First-principles data

formula & symmetry & functional & result \\
\hline
TiV2Ga3 & Cmmm & r2SCAN meta-GGA & distance to the convex hull 0.0 meV per atom; cohesion energy 4.15 eV/atom; DOS(E$_F$) 0.41 per eV per atom; bare Sommerfeld coefficient 5.82 mJ/(mol K²); ρ 6.77 g/cm³ \\
Zr$_2$Cu$_2$Si$_3$ & Cmcm, orthorhombic & r2SCAN meta-GGA & distance to the convex hull 46 meV per atom; cohesion energy 5.33 eV/atom; DOS(E$_F$) 0.30 per eV per atom; bare Sommerfeld coefficient 4.97 mJ/(mol K²); ρ 6.14 g/cm³ \\
Co$_2$NiPtCu$_6$ & Pm, monoclinic & PBEsol+DMFT & Sommerfeld coefficient γ 92.78 mJ/(mol K²) \\
HfTeO5 & C2/c & r2SCAN meta-GGA & vibrational contribution to the entropy at 50 K 7.0 J/(mol K); vibrational contribution to the entropy at 100 K 30.1 J/(mol K); vibrational contribution to the entropy at 200 K 82.6 J/(mol K); vibrational contribution to the entropy at 298 K 128.1 J/(mol K); vibrational contribution to the entropy at 600 K 229.6 J/(mol K); vibrational contribution to the entropy at 1000 K 313.6 J/(mol K) \\
Sr2InSn3 & Cm & r2SCAN meta-GGA & distance to the convex hull 79 meV per atom; cohesion energy 3.17 eV/atom; DOS(E$_F$) 0.44 per eV per atom; bare Sommerfeld coefficient 6.30 mJ/(mol K²); ρ 5.77 g/cm³; formation energy per atom including spin-orbit coupling -0.540 eV/atom \\
Co2Ge & Pnma & PBEsol+DMFT & Sommerfeld coefficient γ 18.792 mJ/(mol K²) \\
CsRuRhP$_2$ & I$\bar{4}$m2, tetragonal & r2SCAN meta-GGA & distance to the convex hull 0.0 meV per atom; cohesion energy 4.69 eV/atom; DOS(E$_F$) 0.28 per eV per atom; bare Sommerfeld coefficient 3.25 mJ/(mol K²); ρ 5.85 g/cm³ \\
TiPdGe & Pnma & r2SCAN meta-GGA & lowest ω$_{opt}$(Γ) (< 0 if imaginary) 79.36 cm^-1; linear CTE α$_{avg}$ (300 K) 10.05 ppm/°C; heat-capacity-weighted average of the mode Grüneisen parameters at 300 K 1.969; heat capacity at constant pressure (300 K) 71.73 J/(mol K); entropy S at T = 298.15 K 92.85 J/(mol K) \\